{"formula": "C₂₄H₂₇NO₆", "sg": "P1", "xc": "r²SCAN+rVV10 shifted to the HSE06 gap", "onset of direct absorption at 1 per μm [eV]": 3.62, "calculated onset above band gap [eV]": 0.01, "onset of direct absorption at 10 per μm [eV]": 3.62, "direct absorption at 589 nm [per μm]": 0.00, "efficiency of an ideal solar cell 0.5 μm thick by direct absorption [%]": 0.8}
{"formula": "MgCdSi2P4", "sg": "I-4", "case": "electrons", "xc": "r²SCAN+SOC", "Seebeck coefficient at 600 K (doping 1e+18 per cm³) [μV/K]": -480, "Seebeck coefficient at 600 K (doping 1e+19 per cm³) [μV/K]": -286, "Seebeck coefficient at 600 K (doping 1e+20 per cm³) [μV/K]": -138, "Seebeck coefficient at 600 K (doping 1e+21 per cm³) [μV/K]": -64}
{"formula": "Zn₂Al", "sg": "Immm", "xc": "HSE06 hybrid DFT", "remark": "doubtful", "mean Fermi velocity [10⁵ m/s]": 14.46}
{"formula": "hexagonal close-packed nickel", "xc": "SevenNet-0 (machine-learned potential)", "lowest optical phonon at the zone centre (negative if imaginary) [cm⁻¹]": 140.8}
{"formula": "PbBPO5", "sg": "P3121", "case": "neutral O interstitial, 24-atom cell", "xc": "r2SCAN meta-GGA", "largest shift of a host atom [Å]": 0.740}
{"formula": "LaGe₃", "sg": "Cmcm", "xc": "r2SCAN meta-GGA", "plasma frequency [eV]": 4.92, "rms Fermi velocity [×10⁵ m/s]": 8.02, "resistivity times mean free path [×10⁻¹⁶ Ω m²]": 18.0, "lowest plasma frequency [eV]": 1.87, "highest plasma frequency [eV]": 6.04, "resistivity times mean free path along best axis [×10⁻¹⁶ Ω m²]": 13.0}
{"formula": "PdSe", "sg": "P42/mbc", "case": "Ho on Pd's site, site 8g at 0.11 0.61 0.25", "xc": "DD-RSH-CAM", "remark": "further charges may be stable; 4f levels left out", "transition level above valence band (+1/0) [eV]": 0.83, "transition level below conduction band (+1/0) [eV]": 0.01}
{"formula": "Fe₄NiIrSi₂", "sg": "P4̄m2", "xc": "r2SCAN meta-GGA", "volume [Å³ per atom]": 11.7}
{"formula": "Sc₂Pd₆Al", "sg": "R3̄m", "xc": "r2SCAN meta-GGA", "permittivity at 633 nm (ε1)": 3.7, "permittivity at 633 nm (ε2)": 25}
{"formula": "CdIn₄P₄S", "sg": "R3m", "case": "conduction electrons", "xc": "HSE06+SOC", "Seebeck coefficient at 900 K (doping 1e+18 per cm³) [μV/K]": -354, "Seebeck coefficient at 900 K (doping 1e+19 per cm³) [μV/K]": -173}
{"formula": "ScTi₂B₂N₂", "sg": "P6̄m2", "xc": "r2SCAN meta-GGA", "energy of formation [eV per atom]": -1.61}
{"formula": "NiRuZnGa", "sg": "Pmmm", "xc": "r2SCAN meta-GGA", "field gradient Vzz (Ni) [×10²¹ V/m²]": -1.92, "field gradient's asymmetry (Ni)": 0.18, "quadrupole coupling size (Ni) [MHz]": 7.50, "highest NQR line (Ni) [MHz]": 3.77, "field gradient Vzz (Ru) [×10²¹ V/m²]": 2.01, "field gradient's asymmetry (Ru)": 0.02}
{"formula": "Ba₂SrAlO", "sg": "P4/mmm", "xc": "r²SCAN+rVV10", "energy of formation [eV per atom]": -1.26}
{"formula": "Ba₂ReO₅", "sg": "Pnma", "xc": "r2SCAN meta-GGA", "field gradient Vzz (Re) [×10²¹ V/m²]": -5.13, "field gradient's asymmetry (Re)": 0.25, "quadrupole coupling size (Re) [MHz]": 241, "highest NQR line (Re) [MHz]": 71.3}
{"formula": "ScZrMnAl₃", "sg": "P3̄m1", "xc": "r2SCAN meta-GGA", "bulk modulus [GPa]": 101}
{"formula": "Zr4InGaC2", "sg": "P-6m2", "xc": "r2SCAN meta-GGA", "colour CIELAB (L*)": 75, "colour CIELAB (a*)": -1, "colour CIELAB (b*)": 2, "colour CIELAB (C*)": 3}
{"formula": "Au3TaTe4", "sg": "P-43m", "case": "(100) surface, ending in half a plane of Au over 2 Te", "xc": "r²SCAN+rVV10", "calculated gap at face [eV]": 1.02}
{"formula": "Na₂LiInI₄", "sg": "I4/mmm", "xc": "WC", "bulk modulus [GPa]": 19}
{"formula": "non-crystalline 68.4SnO₂·26.3Ga₂O₃·5.3Al₂O₃", "xc": "r2SCAN meta-GGA", "remark": "a learned potential made the glass", "static dielectric constant": 12.599}
{"formula": "Ag₆Mo₁₀O₃₃", "sg": "P1̄", "xc": "r2SCAN meta-GGA", "calculated band gap [eV]": 2.03}
{"formula": "Er₂OBr₃", "sg": "C2/m", "xc": "r²SCAN+rVV10 shifted to the HSE06 gap", "refractive index at long wavelengths": 2.30, "electronic permittivity": 5.29, "birefringence at long wavelengths": 0.178, "birefringence at 589 nm": 0.531, "onset of direct absorption at 1 per μm [eV]": 1.68}
{"formula": "Sr2CeMnO6", "sg": "P21/c", "xc": "r²SCAN+U", "largest spin moment within a sphere [μB]": 2.65, "mean spin splitting in the top 1 eV of filled states [eV]": 0.017, "mean spin splitting in the bottom 1 eV of empty states [eV]": 0.005, "best other order less best altermagnet [meV per magnetic atom]": -0.5}
{"formula": "BiNbO4", "sg": "Pnna", "xc": "r2SCAN meta-GGA", "bulk modulus [GPa]": 88}
{"formula": "FeCo6Ga5", "sg": "Cmmm", "case": "(010) surface, 6.0 Å film", "xc": "PBEsol+DMFT", "largest lasting moment of a d shell in the paramagnet [μB]": 2.335, "largest instantaneous moment of a d shell [μB]": 2.617}